Calculated properties

formula & space group & theory & remark & result \\
\hline
Mn7 O16 Si1 & Immm, no. 71 & r2SCAN+U & - & cell volume (Z = 2) 434.9 Å³ \\
Au3 La4 Ru1 & Pmm2, no. 25 & SevenNet-l3i5 (machine-learned potential) & - & conventional cell volume 216.4 Å³; number of atoms in the cell 8 \\
L12 MgAg3 & Pm-3m, no. 221 & r2SCAN & - & cell volume 69.83 Å³; number of formula units Z 1 \\
In2 P3 Rb1 Zn1 & P4_2/mmc, no. 131 & r2SCAN & - & cell volume V 365.3 Å³; number of formula units Z 2 \\
Cs1 O1 Sb1 Sr2 & P4/mmm, no. 123 & HSE06 & - & cell volume 152.3 Å³; number of formula units Z 1 \\
Ba1 Mg1 O8 Si2 Sr2 & P-3m1, no. 164 & CAM-B3LYP & - & cell volume 184.3 Å³; number of formula units Z 1 \\
Ge2Sn3Si3 & R3m & PBEsol & - & cell volume V (hexagonal axes) 622.3 Å³; number of formula units Z 3 \\
Mg2HgZnS4 & P3m1 & PBEsol & - & unit-cell volume 178.8 Å³; number of atoms in the cell 8 \\
Ba3Ni4Ge4 & Immm & r2SCAN & - & cell volume (Z = 2) 477.2 Å³ \\
Au1 F5 Zn1 & P-1, no. 2 & r2SCAN & - & cell volume 97.44 Å³; number of formula units Z 1; volume per atom 13.92 Å³ \\
N2 Nb1 Ta1 & P-6, no. 174 & PBEsol & - & volume of the unit cell 135.0 Å³; number of formula units Z 3 \\
In2 O9 Te3 & P6_3/m, no. 176 & HSE06 & - & cell volume 487.8 Å³; number of atoms in the cell 28; volume per atom 17.42 Å³ \\
Mn4 S1 Se3 & Amm2, no. 38 & r2SCAN & not the ground state & cell volume V 401.1 Å³; number of formula units Z 2 \\
Ga1 Mn1 Pt2 & Fm-3m, no. 225 & PBEsol & - & conventional cell volume 231.0 Å³; number of atoms in the cell 16 \\
B2 KCl & Pm-3m, no. 221 & r2SCAN+rVV10 & - & conventional cell volume (Z = 1) 51.98 Å³ \\
Li4 O16 Sn3 V5 & P1, no. 1 & r2SCAN & - & cell volume 300.4 Å³; number of formula units Z 1 \\